HSE predicts that the (001) surface of Sr2Cu3O5 (Immm) (ending in SrO over CuO, from the bulk band edges) has a surface IP of 3.9 eV. r²SCAN predicts that CuGd3O6(1-10) (P-1, No. 2) (outermost layer O, subsurface O and O, from the bulk band edges) has a surface IP of 6.0 eV.